Simulation summary

When Ba2RuZnO6 [#225] is calculated with CHGNet 0.3.0 (machine-learned potential) (remark: not the ground state), the atomic volume is 14 A^3/atom. We ran DFT-r2SCAN on Ti12AuGa3 [#47] and found that its Ti 3d PDOS at EF (states/eV/Ti atom) is 0.73, its Au 5d PDOS at EF (states/eV/Au atom) is 0.049, its Ga 4s PDOS at EF (states/eV/Ga atom) is 0.016 and its Ga 4p PDOS at EF (states/eV/Ga atom) is 0.16.